Calculated properties

Rb2TiMoN4 (I-4) / r²SCAN / conduction-band effective mass: 0.62 mₑ
antiperovskite Mn3PtN (Pm-3m) / r²SCAN / maximum on-site magnetic moment: 3.39 μ_B / magnetization: 0.00 T / absolute value of the spin polarization at E<sub>F</sub>: 0.00 % / min(E<sub>non</sub>-FM) − E<sub>FM</sub>: -109 meV per magnetic atom
Ho2Au2Sn (P42/mnm) / r²SCAN / holmium 5d occupation number per atom: 2.2 / normalized first moment of the occupied Ho 5d projected density of states about E<sub>F</sub>: -2.93 eV / gold 5d occupation number per atom: 9.5 / normalized first moment of the occupied Au 5d projected density of states about E<sub>F</sub>: -5.39 eV / tin 5s occupation number per atom: 1.5 / normalized first moment of the occupied Sn 5s projected density of states about E<sub>F</sub>: -7.54 eV
trirutile NiO<sub>6</sub>Sb<sub>2</sub> / r²SCAN / G-modulus: 102 GPa / elastic modulus: 263 GPa
a-Hf<sub>0.71</sub>La<sub>0.23</sub>Al<sub>0.06</sub>O<sub>1.01</sub>N<sub>0.57</sub> / r2SCAN+rVV10 (remark: a learned potential made the glass) / material density: 8.55 g cm⁻³
CsCuZrSe3 (Cmcm) / r2SCAN with spin–orbit coupling (remark: The undoped crystal's own electrons and holes change the coefficient by 10 μV/K or more up to 10¹⁹ per cm³ at 600 K and up to 10¹⁹ at 900 K, and the second set's often at heavier doping and lower temperature too. Those values hang on the gap, and on giving electrons and holes the same relaxation time. r2SCAN usually makes a gap too narrow. HSE06 gives these bands a gap of 0.95 eV) / intrinsic c-axis conductivity per unit relaxation time (σ<sub>c</sub>/τ) at T = 300 K: 0.00019 ×10¹⁸ per Ω m s / intrinsic c-axis conductivity per unit relaxation time (σ<sub>c</sub>/τ) at T = 600 K: 0.053 ×10¹⁸ per Ω m s / intrinsic c-axis conductivity per unit relaxation time (σ<sub>c</sub>/τ) at T = 900 K: 0.42 ×10¹⁸ per Ω m s
Ca<sub>2</sub>CuFeO<sub>3</sub>Se (P4/nmm) / MACE-MPA-0 (machine-learned potential) / mean atomic volume: 14.7 Å³ per atom
X2-Er2SiO5 (C2/c), at 300 K / r²SCAN / κ<sub>L</sub> along a in a single 100 nm grain: 2.3 W/(m·K) / κ<sub>L</sub> ∥ b (within one 100 nm grain): 2.8 W/(m·K) / c-axis lattice thermal conductivity of a single 100 nm grain: 2.4 W/(m·K)
N<sub>4</sub>Na<sub>2</sub>ReY (I2<sub>1</sub>2<sub>1</sub>2<sub>1</sub>) / r2SCAN shifted to the HSE06 gap / n<sub>∞</sub>: 2.39 / high-frequency dielectric constant: 5.71 / n at 589 nm: 2.56 / birefringence Δn at long wavelengths: 0.159 / 589 nm birefringence: 0.199 / direct absorption edge (α = 1 μm⁻¹): 2.57 eV
CaFe<sub>3</sub>O<sub>5</sub>(001) slab (Cmcm), outermost layer CaO, subsurface O and, on the other side, outermost layer O, subsurface Fe / r2SCAN+U / surface energy γ̄ (mean of top and bottom surfaces): 1.43 J m⁻² / average of the principal surface stresses (mean of both faces, tension positive): -1.2 N/m
Fe<sub>8</sub>Ga(301) slab (I4/mmm) / r²SCAN / surface formation energy: 2.26 J m⁻²
fcc Pd(111)/tetragonal TeO<sub>2</sub>(101) stack / r2SCAN+rVV10 (remark: this method failed a lab check: work of separation) / interfacial work of separation: 1.12 J m⁻²
Sb<sub>7</sub>SnZr<sub>4</sub> (Pm) / r²SCAN / G-modulus: 58.4 GPa / elastic modulus: 144 GPa / Poisson's ratio σ: 0.24 / D<sub>calc</sub>: 7.65 g cm⁻³ / K: 90.8 GPa / A<sub>U</sub>: 0.17
NiSiTa (F-43m), (001) biaxial strain, ε = -1% / r2SCAN+rVV10 / product of resistivity and electron mean free path in the ab plane: 9.293 10⁻¹⁶ Ω m² / c-axis resistivity scaling figure of merit (ρ<sub>0λ</sub>): 9.583 10⁻¹⁶ Ω m² / E<sub>strained</sub> − E<sub>unstrained</sub>: 2.914 meV/atom / mean in-plane stress σ<sub>∥</sub> (positive = tensile): -3.214 GPa
1T-PdS2 (P-3m1) / HSE06+D3(BJ) (remark: doubtful: it includes the strain energy of another functional's geometry) / E<sub>f</sub>: -0.28 eV/atom; vs observed: PdS2 (Pbca): formation enthalpy = -81.2 kJ/mol (298 K)
RuZr<sub>5</sub>(110) slab (P4/mmm), 9.2 Å thick film / HSE / E<sub>vac</sub> − E<sub>F</sub>: 3.87 eV
As<sub>2</sub>O<sub>8</sub>ScY (I-4m2), T/K = 300 / r²SCAN / κ<sub>ph</sub>: 7.1 W/(m·K) / isotopically pure lattice thermal conductivity: 7.1 W/(m·K) / phonon thermal conductivity κ<sub>ph</sub> in grains of size 100 nm: 5.1 W/(m·K) / lattice thermal diffusivity (D<sub>lat</sub>): 2.9 mm²/s / ρc_v: 2.45 MJ/(m³ K) / anharmonic phonon linewidth as a percentage of phonon frequency (weighted by heat capacity): 2.0
Br<sub>4</sub>Cs<sub>2</sub>I<sub>2</sub>Pd (I4/mmm), hole-type charge carriers / HSE06 with spin–orbit coupling / maximum PF/τ at 300 K with a Seebeck coefficient of at least 100 μV/K in magnitude: 8.3 ×10¹⁰ W/(m K² s)
BCTa<sub>2</sub> (Cmcm) / r²SCAN / Re(ε) at 633 nm: 7.3 / ε<sub>2</sub> at 633 nm: 15
MgHgCdS3 (P3m1), on the lattice of MgHgZnS3 / GW (G0W0@PBE) / theoretical minimum direct energy gap: 1.567 eV
B<sub>2</sub>O<sub>4</sub>Sr (P2<sub>1</sub>/c) / r²SCAN / EFG tensor eigenvalue V<sub>zz</sub> for Sr: -4.96 ×10²¹ V/m² / η<sub>Q</sub>(Sr): 0.73 / size of the Sr NMR quadrupolar coupling C<sub>Q</sub>: 36.6 MHz / highest ν<sub>NQR</sub>(Sr): 5.83 MHz
BaGa<sub>2</sub>O<sub>8</sub>Si<sub>2</sub> (C2/c), Sn incorporated on the Ga sublattice, on the 8f position with (x, y, z) = (0.08, 0.12, 0.53) / r2SCAN with HSE06 band edges (remark: further charges may be stable) / (+/-) transition level above the valence band: 4.18 eV / (+/-) transition level below the conduction band: 1.82 eV
fergusonite-type EuO<sub>4</sub>Ta, T/K = 600 / r²SCAN / κ<sub>L</sub> along a in a single 100 nm grain: 2.9 W/(m·K) / κ<sub>L</sub> ∥ b (within one 100 nm grain): 2.1 W/(m·K) / c-axis lattice thermal conductivity of a single 100 nm grain: 2.9 W/(m·K)
CaHg<sub>5</sub>Pd (P4/mmm) / r²SCAN / D<sub>calc</sub>: 11.43 g cm⁻³ / formation energy with respect to competing phases: 6 meV/atom / cohesive energy per atom: 1.54 eV/atom / D(E<sub>F</sub>): 0.37 per eV per atom
AlF<sub>6</sub>TlV (Imma) / HSE / theoretical E<sub>g</sub> (direct): 2.65 eV / theoretical E<sub>gap</sub> with SO coupling: 2.29 eV
Fe<sub>3</sub>Ga<sub>4</sub>(001) slab (C2/m), outermost layer 2 Ga, subsurface Fe / r²SCAN / site-projected magnetic moment of the outermost Fe atoms: 2.90 μ_B
La<sub>2</sub>SbSe (R-3m) / r2SCAN+rVV10 (remark: metallic, and in good metals electrons carry most of the heat) / electronic thermal conductivity at 300 K from the Wiedemann–Franz law (r2SCAN): 26 W/(m·K) / B/G: 1.81 / longitudinal acoustic velocity: 4.23 km s⁻¹ / transverse elastic wave velocity v<sub>t</sub>: 2.39 km s⁻¹ / average sound speed v<sub>avg</sub>: 2.66 km s⁻¹ / characteristic Debye temperature Θ: 251 K / lower limit of lattice thermal conductivity: 0.50 W/(m·K)
Ba<sub>23</sub>CdO<sub>32</sub>Sr<sub>8</sub> (P4/mmm) / r2SCAN0 / D<sub>calc</sub>: 5.87 g cm⁻³ / formation energy with respect to competing phases: 50 meV/atom
Hf<sub>2</sub>IrN<sub>2</sub> (I4/mmm) / GGA-PBEsol / net magnetization: 0.00 μB/atom
Ca<sub>8</sub>O<sub>24</sub>Re<sub>3</sub>Ti<sub>5</sub> (P-1) / r2SCAN+U / D<sub>calc</sub>: 5.47 g cm⁻³ / formation energy with respect to competing phases: 15 meV/atom
BiRuTe (P2<sub>1</sub>/c), hole-type charge carriers / HSE06 with spin–orbit coupling / maximum power factor divided by relaxation time at 300 K: 11 ×10¹⁰ W/(m K² s) / maximum power factor divided by relaxation time at 600 K: 30 ×10¹⁰ W/(m K² s) / maximum power factor divided by relaxation time at 900 K: 44 ×10¹⁰ W/(m K² s)
Ge<sub>3</sub>La<sub>2</sub>Ni (Pmm2) / r²SCAN / Re(ε) at 633 nm: 1.4 / ε<sub>2</sub> at 633 nm: 18